CHGNet 0.3.0 (machine-learned potential) run on hcp aluminium in No. 194 finished: unit cell volume = 33.26 Å³, number of atoms in the cell = 2
PET-MAD-S 1.6 (machine-learned potential) run on PtSTe in F-43m finished: conventional cell volume (48 atoms) = 1202 Å³
N12 run on BaNaSeF in No. 129 finished: cell volume V = 191.0 Å³, number of atoms in the cell = 8
DFT (r2SCAN) run on Y2AsSe in I41/amd finished: volume of the conventional unit cell = 388.8 Å³, number of atoms in the cell = 16
MACE-MPA-0 (machine-learned potential) run on Pb2SrTe3 in No. 164 finished: conventional cell volume (Z = 1) = 218.7 Å³
DFT (r2SCAN) run on Zr2SbO2 in No. 139 finished: unit cell volume = 158.0 Å³, number of formula units Z = 2
r2SCAN+U run on K3Cr4F12 in R-3 finished: cell volume (hexagonal axes, 57 atoms) = 819.7 Å³, volume per atom = 14.38 Å³
DFT (PBE) run on C1b PtMnSb finished: unit-cell volume = 246.6 Å³, number of formula units Z = 4
DFT (r2SCAN) run on Ag4Sc in No. 87 finished: cell volume (Z = 2) = 177.5 Å³
DFT (r2SCAN) run on breithauptite (NiSb) in P63/mmc finished: unit-cell volume = 68.49 Å³, number of atoms in the cell = 4
DFT (r2SCAN) run on cubic Laves phase Ni2La finished: cell volume (24 atoms) = 390.7 Å³, volume per atom = 16.28 Å³
hybrid DFT (HSE06) run on TiHf2O6 in No. 14 finished: volume of the unit cell (36 atoms) = 398.5 Å³
r2SCAN+rVV10 run on Hf3Ru2Ni in P4/mmm finished: unit cell volume = 98.10 Å³, number of formula units Z = 1
PET-OMat-S (machine-learned potential) run on AlIrLa in No. 189 finished: volume of the conventional unit cell = 189.9 Å³, number of atoms in the cell = 9
DFT (PBEsol) run on CsHF in C2/m finished: cell volume V = 274.0 Å³, number of formula units Z = 4, volume per atom = 22.83 Å³
r2SCAN+rVV10 run on LaBa2S3 in No. 164 finished: cell volume = 177.6 Å³, number of atoms in the cell = 6
DFT (PBEsol) run on Mo2NbHfC4 in No. 65 finished: volume of the unit cell = 173.0 Å³, number of formula units Z = 2
hybrid DFT (HSE06) run on In2Zr3Hf in No. 164 finished: conventional cell volume = 132.9 Å³, number of atoms in the cell = 6
DFT (PBEsol) run on Pb2CuZnO4 in P4/mmm finished: unit cell volume (Z = 1) = 124.5 Å³, volume per atom = 15.56 Å³
BLYP run on Cd12Ge17B8O58 in No. 81 finished: unit-cell volume = 1132 Å³, number of atoms in the cell = 95, volume per atom = 11.92 Å³
hybrid DFT (HSE06) run on SnCo4Y in No. 65 finished: volume of the conventional unit cell (12 atoms) = 199.3 Å³, volume per atom = 16.61 Å³
DFT (PBEsol) run on PtRu3 in No. 221 finished: conventional cell volume (4 atoms) = 54.83 Å³
DFT (r2SCAN) run on Bi2PbZn8Ni10 in No. 139 finished: unit cell volume = 606.1 Å³, number of formula units Z = 2
MACE-MPA-0 (machine-learned potential) run on InAlGa4Ni6 in No. 139 finished: volume of the conventional unit cell = 309.6 Å³, number of formula units Z = 2, volume per atom = 12.90 Å³
PET-OMat-S+D3(BJ) (machine-learned potential) run on SnHfSe3S in No. 8 finished: volume of the conventional unit cell = 588.8 Å³, number of atoms in the cell = 24
r2SCAN+rVV10 run on Sn3CdCu2S8 in No. 166 finished: unit cell volume (hexagonal axes) = 900.5 Å³, number of formula units Z = 3, volume per atom = 21.44 Å³
r2SCAN+rVV10 run on AuThAs in No. 129 finished: volume of the unit cell = 145.1 Å³, number of atoms in the cell = 6
MACE-MPA-0 (machine-learned potential) run on InCuAgCo in No. 156 finished: unit cell volume = 207.2 Å³, number of atoms in the cell = 12, volume per atom = 17.27 Å³
PET-OMat-S (machine-learned potential) run on wurtzite-kesterite CZSiS finished: cell volume V = 293.8 Å³, number of formula units Z = 2
DFT (PBEsol) run on WCr6Si in No. 200 finished: unit cell volume = 95.67 Å³, number of formula units Z = 1
DFT (r2SCAN) run on Ca3SiSe in P3m1 finished: cell volume = 143.9 Å³, number of formula units Z = 1
MACE-MPA-0 (machine-learned potential) run on Ru2V in No. 71 finished: unit cell volume = 82.71 Å³, number of atoms in the cell = 6